Compound & Symmetry & Functional & Result \\
\hline
Rb & Im-3m & vdW-DF & unit cell volume (2 atoms) 150.6 Å³ \\
MoRuNb & P3m1, No. 156 & GGA-PBEsol & unit cell volume 46.12 Å³; number of formula units Z 1 \\
HfTe$_{5}$ & Cmcm, No. 63 & r2SCAN+rVV10 & volume of the unit cell (24 atoms) 807.1 Å³ \\
Co$_{3}$MnSi$_{4}$ & R3, No. 146 & r²SCAN & unit cell volume (hexagonal axes) 259.2 Å³; number of formula units Z 3 \\
Sb$_{8}$Te$_{3}$S$_{9}$ & Pm, No. 6 & rVV10 & volume of the conventional unit cell 557.8 Å³; number of formula units Z 1 \\
MoTa$_{5}$CN$_{5}$ & P3m1, No. 156 & BEEF-vdW & unit cell volume 131.6 Å³; number of formula units Z 1 \\
ordered Hf$_{0.25}$Ti$_{0.25}$Zr$_{0.5}$O$_{2}$ & I$\bar{4}$2m, No. 121 & PET-OMAD-S+D3(BJ) (machine-learned potential) & conventional cell volume 254.8 Å³; number of atoms in the cell 24; volume per atom 10.62 Å³ \\
Au2S & Pn-3m & GGA-PBEsol & unit cell volume (6 atoms) 143.5 Å³ \\
InW3 & Fm-3m & PET-OMat-S (machine-learned potential) & cell volume V (Z = 4) 274.6 Å³ \\
CuAg2SnSe4 & I-4 & r²SCAN & volume of the conventional unit cell 407.4 Å³; number of formula units Z 2; volume per atom 25.46 Å³ \\
Mn$_{2}$CrLi$_{2}$O$_{7}$ & P$\bar{1}$, No. 2 & PBE+U & unit cell volume 249.8 Å³; number of atoms in the cell 24 \\
Bi$_{2}$ZnCaSr & Cmc2$_{1}$, No. 36 & HISS & conventional cell volume (20 atoms) 629.9 Å³ \\
HfCe$_{2}$Rb$_{3}$Se$_{6}$ & C2/m, No. 12 & r2SCAN+rVV10 & conventional cell volume (Z = 2) 732.5 Å³; volume per atom 30.52 Å³ \\
BaLaV4As4 & P4/mmm & r²SCAN & volume of the unit cell 208.5 Å³; number of formula units Z 1; volume per atom 20.85 Å³ \\
Ti3MoAl2 & P-3m1 & EAM (force field) & conventional cell volume (Z = 1) 106.1 Å³ \\
LiAs$_{3}$O$_{4}$Cl$_{2}$ & P1, No. 1 & r2SCAN+rVV10 & conventional cell volume (10 atoms) 161.5 Å³; volume per atom 16.15 Å³ \\